{"compound": "ScGaO3", "space_group": "Pna21", "method": "r2SCAN+rVV10", "V/N [Å3/atom]": 11.2}